Simulation summary

- triclinic MgNi₂AsO₆ (space group P1), calculated at 600 K: r2SCAN+U lattice thermal conductivity (k_L) 6.9 W m-1 K-1, phonon thermal conductivity of the isotopically pure crystal 6.9 W m-1 K-1, phonon thermal conductivity for a grain size of 100 nm 5.1 W m-1 K-1, phononic thermal diffusivity 1.7 mm²/s, C_V 3.95 MJ/(m³ K), heat-capacity-weighted anharmonic phonon linewidth as a percentage of frequency 2.7
- chalcopyrite AgGaS₂ (space group I4̄2d), Va_S defect: HSE06 luminescence band width at 300 K for capture of a hole by the defect with charge -1 0.33 eV
- hexagonal Zr₂Fe₃Si (space group P6₃/mmc): r2SCAN bulk modulus B_0 146 GPa
- non-crystalline SiO₂, Br_O defect: HSE06 (remark: this method missed its lab check; a learned potential made the glass; HSE06 spreads holes too much in silica; only 2 of 6 sites gave a value) trap level σ over sites (vertical transition -1 → 0, energies from E_v) 0.17 eV
- YGa/germanium (110) contact: r2SCAN with HSE06 band edges (remark: this method failed its lab check) Φ_Bn 0.55 eV, Φ_Bp 0.11 eV
- trigonal K₃Li₂GaF₉ (space group P3̄m1): r2SCAN d_NN(Ga–F) 1.89 angstrom, d_NN(Li–F) 1.99 angstrom, d_NN(K–F) 2.77 angstrom
- Cd4Zn4SSe7 (space group P3m1), neutral Se vacancy (site 7 of 7), 48-atom cell: HSE06 calculated width of the largest electronic gap close to E_F 1.741 eV, calculated HOMO-LUMO gap 1.741 eV
- monoclinic ZrSnO₄ (space group C2/c), hole carriers: HSE06 + SOC maximum power factor divided by relaxation time at 300 K 12 ×10¹⁰ W/(m K² s), maximum power factor divided by relaxation time at 600 K 36 ×10¹⁰ W/(m K² s), maximum power factor divided by relaxation time at 900 K 48 ×10¹⁰ W/(m K² s)